Simulation summary

- LaPd (Cmcm): DFT (r2SCAN) cell volume 204.9 Å³, number of atoms in the cell 8, volume per atom 25.61 Å³
- Ga2AlPSb2 (I-4m2): DFT-PBEsol cell volume (12 atoms) 309.6 Å³
- MgNbIrNi (F-43m): DFT (LDA) cell volume 230.6 Å³, number of formula units Z 4
- LaInV2O8 (I-4m2): DFT-PBE cell volume 341.5 Å³, number of formula units Z 2, volume per atom 14.23 Å³
- Hg4TeSe3 (P-43m): r2SCAN+rVV10 cell volume 243.1 Å³, number of formula units Z 1
- chalcopyrite MgSiP2 (I-42d): rev-vdW-DF2 cell volume (Z = 4) 336.0 Å³
- BaPbTi2O6 (Pmm2): DFT-PBEsol cell volume 126.4 Å³, number of formula units Z 1
- NiGeO3 (R-3): MACE-MPA-0 (machine-learned potential) cell volume (hexagonal axes) 299.5 Å³, number of formula units Z 6, volume per atom 9.984 Å³
- Li2Fe3Te2O12 (R-3): r2SCAN+U cell volume (hexagonal axes) 572.3 Å³, number of formula units Z 3, volume per atom 10.04 Å³
- In5As4P (P2_1): DFT (r2SCAN) cell volume 557.6 Å³, number of formula units Z 2
- Ti5Co4Al (P4/mmm): DFT (r2SCAN) (remark: doubtful: it relaxed to a cell whose proportions differ from the given one's by over 8%) cell volume 139.0 Å³, number of atoms in the cell 10
- NaInF4 (R-3m): DFT-PBEsol cell volume (hexagonal axes) 230.2 Å³, number of atoms in the cell 18